At the r2SCAN meta-GGA level, orthorhombic Sr2ScGaO5 shows a unit cell volume of 510.1 Å³ and a number of atoms in the cell of 36.
At the r2SCAN meta-GGA level, Nb5Co6Pt intermetallic (space group Immm, No. 71) shows a unit cell volume of 331.9 Å³ and a number of atoms in the cell of 24.
At the PET-OMat-S (machine-learned potential) level, TaNbW2S8 (tantalum niobium tungsten sulfide) (space group Cmmm, No. 65) shows a unit cell volume of 471.6 Å³ and a number of formula units Z of 2.
At the DFT (PBEsol) level, Sc2TiNbGe2 (scandium titanium niobium germanide) (space group P-4m2, No. 115) shows a unit cell volume (Z = 1) of 109.1 Å³.
At the DFT (PBE) level, rock-salt aluminium antimonide (space group Fm-3m, No. 225) shows a unit cell volume (Z = 4) of 191.5 Å³.
According to HSE06 hybrid DFT, CoPtGeSi3 (space group R3m, No. 160) has a unit cell volume (hexagonal axes) of 261.3 Å³ and a number of formula units Z of 3.
At the r2SCAN meta-GGA level, Hf2SiN (space group P63/mmc, No. 194) shows a unit cell volume (Z = 2) of 118.0 Å³.
At the DFT (PBEsol) level, Ti5V2 (space group I4/mmm) shows a unit cell volume (14 atoms) of 218.2 Å³ and a volume per atom of 15.58 Å³.
According to r2SCAN meta-GGA, CeNiO3 (space group R-3c) (remark: not the ground state; doubtful) has a unit cell volume (hexagonal axes, 30 atoms) of 328.7 Å³ and a volume per atom of 10.96 Å³.
According to r2SCAN+U, CoPO4 (cobalt(III) phosphate) (space group P21, No. 4) has a unit cell volume (12 atoms) of 183.6 Å³.
At the DFT (PBEsol) level, Sc4Ru2ZnGa intermetallic (space group R-3m, No. 166) shows a unit cell volume (hexagonal axes, Z = 3) of 404.6 Å³.
According to EAM (force field), Fe6Co5Ni intermetallic (space group Pmmm, No. 47) has a unit cell volume of 136.8 Å³ and a number of formula units Z of 1.
At the rev-vdW-DF2 level, Fe2PCl (space group P4mm, No. 99) shows a unit cell volume (4 atoms) of 66.97 Å³ and a volume per atom of 16.74 Å³.
At the DFT (PBEsol) level, BaPbS2 (barium lead sulfide) (space group R-3m, No. 166) shows a unit cell volume (hexagonal axes) of 345.5 Å³ and a number of formula units Z of 3.
According to DFT (PBEsol), LiGaO2 (lithium metagallate) (space group R-3m, No. 166) has a unit cell volume (hexagonal axes) of 130.0 Å³, a number of atoms in the cell of 12 and a volume per atom of 10.84 Å³.
According to r2SCAN meta-GGA, Zr2MoTc3 (space group P63/mmc) has a unit cell volume (Z = 2) of 208.1 Å³.
According to rev-vdW-DF2, RhPd intermetallic (space group P3m1, No. 156) has a unit cell volume (Z = 2) of 58.39 Å³.
At the r2SCAN meta-GGA level, cubic carnegieite NaAlSiO4 shows a unit cell volume (Z = 4) of 394.8 Å³ and a volume per atom of 14.10 Å³.
At the r2SCAN meta-GGA level, InGa2AlP4 (space group I-4) shows a unit cell volume (16 atoms) of 344.6 Å³ and a volume per atom of 21.54 Å³.
According to r2SCAN+rVV10, CmPS3 (space group Pnma, No. 62) has a unit cell volume of 484.2 Å³ and a number of atoms in the cell of 20.
According to PBE+U, AgFeCrF6 (space group P42nm) has a unit cell volume (Z = 2) of 251.3 Å³.
According to r2SCAN+rVV10, Cs2KBiBr6 (space group I4/m) has a unit cell volume of 794.4 Å³ and a number of atoms in the cell of 20.
According to HSE06 hybrid DFT, Na2Ge4O9 (space group Pca21) has a unit cell volume (Z = 4) of 740.6 Å³.
According to DFT (PBEsol), ScInGaN3 (scandium indium gallium nitride) (space group Cm, No. 8) has a unit cell volume (24 atoms) of 326.3 Å³.
At the PET-MAD-S 1.6+D3(BJ) (machine-learned potential) level, Al3InSb4 (space group P-43m) shows a unit cell volume (8 atoms) of 242.4 Å³.
According to DFT-LDA, alpha-caesium lead triiodide has a unit cell volume of 232.8 Å³ and a number of atoms in the cell of 5.
According to r2SCAN+SOC, ZrNbGe2Sb2 (space group P4mm, No. 99) has a unit cell volume of 120.8 Å³, a number of atoms in the cell of 6 and a volume per atom of 20.14 Å³.
According to r2SCAN meta-GGA, Sc3Zr3RhTe2 (scandium zirconium rhodium telluride) (space group P-62m, No. 189) has a unit cell volume of 198.1 Å³, a number of atoms in the cell of 9 and a volume per atom of 22.01 Å³.
According to r2SCAN meta-GGA, CdHg2Mn2O5 (cadmium mercury manganese oxide) (space group R3m, No. 160) has a unit cell volume (hexagonal axes, 30 atoms) of 459.1 Å³ and a volume per atom of 15.30 Å³.
According to DFT (PBEsol), IrAl3 (space group P-6m2) has a unit cell volume (4 atoms) of 60.73 Å³ and a volume per atom of 15.18 Å³.
At the r2SCAN+rVV10 level, Ba5Bi2Te2 (barium bismuth telluride) (space group Cmcm, No. 63) shows a unit cell volume (36 atoms) of 1531 Å³.
At the DFT (PBEsol) level, Hf3TaC4 (space group P4/mmm) shows a unit cell volume (Z = 1) of 94.88 Å³.